Computed values

compound & symmetry & system & functional & result \\
\hline
Ru$_{2}$NiAl$_{3}$ & P4/mmm & (110)-oriented surface, 8.4 Å film & WC & density of states within about 0.2 eV of the Fermi level 0.741 states/eV per atom \\
Co3PtGe4 & C2/m & on the lattice of Co3NiGe4 & LDA & density of states within about 0.2 eV of the Fermi level 0.467 states/eV per atom \\
Hf$_{6}$CO$_{2}$ & P$\bar{3}$1m & - & r²SCAN & density of states within about 0.2 eV of the Fermi level 0.667 states/eV per atom \\
Sc$_{3}$Tl & Pm$\bar{3}$m & - & r²SCAN & density of states within about 0.2 eV of the Fermi level 1.982 states/eV per atom; mean Fermi velocity 1.607 10⁵ m/s; shear modulus (Hill average) 26.81 GPa; Young's modulus (Hill average) 70.62 GPa; elastic constant C11 90.16 GPa; elastic constant C12 51.51 GPa \\
CaPdAgSi$_{2}$ & - & (100)-oriented film, about 10 Å thick, with Au for the outermost Ag & PBEsol & density of states within about 0.2 eV of the Fermi level 0.507 states/eV per atom \\
Zr$_{3}$Zn$_{4}$In$_{2}$ & C2/m & (001)-oriented surface, 14.7 Å film & LDA & density of states within about 0.2 eV of the Fermi level 0.496 states/eV per atom \\
Zr2WV3 & R-3m & on the lattice of Zr2WMo3 & HSE06 & density of states within about 0.2 eV of the Fermi level 1.715 states/eV per atom \\
PdNiPtSi$_{2}$ & Pmc2$_{1}$ & -1.2% biaxial strain in the (100) plane & r²SCAN & density of states within about 0.2 eV of the Fermi level 0.134 states/eV per atom; energy relative to the unstrained cell 2.031 meV/atom; mean in-plane stress, positive in tension -2.034 GPa \\